Mg$_2$ZnHg$_3$Se$_3$Te$_3$ in Cm by HISS => conventional cell volume 717.0 Å³, number of atoms in the cell 24, volume per atom 29.87 Å³
Ca$_3$Nb$_2$O$_8$ in R-3m by DFT (r2SCAN) => conventional cell volume (hexagonal axes, Z = 3) 562.4 Å³, volume per atom 14.42 Å³